Simulation summary

formula  space group  case  theory  remark  result
La10Ge3Bi3  P-62m  -  DFT (r2SCAN)  -  net spin magnetisation including spin-orbit coupling 4.73 μB per formula unit
Nd2Rb3TbTe6  C2/m, monoclinic  -  r²SCAN+rVV10  -  average volume per atom 38 Å³ per atom
IrSb2Sc6  P-62m, hexagonal  -  DFT (r2SCAN)  -  formation energy per atom -0.9 eV atom⁻¹
copper molybdate-III  P-1, triclinic  -  DFT (r2SCAN)  -  magnetic moment 0.0 μB per atom
hexagonal divanadium nitride  -  -  DFT (r2SCAN)  -  V-3d N(EF) per eV per V atom 0.72; N-2p N(EF) per eV per N atom 0.031
Na3Sc3Te8U  R-3m, rhombohedral  -  hybrid DFT (HSE06)  -  calculated energy band gap 1.5 eV
KAgRu2O8  C2/m  -  DFT (r2SCAN)  -  Curie point 120 K; T_ord (mean field) 225 K; paramagnetic Curie temperature θp 225 K; spin-wave bandwidth 200 meV
C16H6O8Pb2  C2/m, monoclinic  Cl substituting for O, Wyckoff position 8j (0.2, 0.19, 0.79)  r²SCAN+rVV10 with HSE06 band edges  -  (0/+1) level relative to the valence band maximum 2.08 eV; (0/+1) level's depth below the conduction band minimum 1.17 eV
TlCu4F7  Immm  -  r²SCAN+U  -  Tl 6s orbital occupancy per atom 1.9; band center ε_6s − EF of occupied Tl states -4.38 eV; Tl 6p orbital occupancy per atom 0.4; band center ε_6p − EF of occupied Tl states -5.51 eV; Cu 3d orbital occupancy per atom 9.5; band center ε_3d − EF of occupied Cu states -3.01 eV
CuIr5Ti6  Cmmm, orthorhombic  -  DFT (r2SCAN)  metallic, and in good metals electrons carry most of the heat  B/G ratio 2.95; speed of sound (longitudinal) 5.15 km s⁻¹; transverse elastic wave velocity vt 2.49 km s⁻¹; average sound speed v_avg 2.80 km s⁻¹; Debye temperature 340 K; minimum phonon thermal conductivity 0.94 W/mK
Ba4Zr3S10  I4/mmm  -  r²SCAN and r²SCAN+rVV10  -  εs 62
MgN2Zr  R-3m, rhombohedral  for T = 300 K  DFT (r2SCAN)  -  κ_lat 16 W/mK; isotopically pure κph 16 W/mK; lattice thermal conductivity at a crystallite size of 100 nm 10 W/mK; lattice heat diffusivity 5.7 mm²/s; ρc_v 2.76 MJ/(m³ K); specific-heat-weighted anharmonic phonon linewidth in percent of frequency 2.0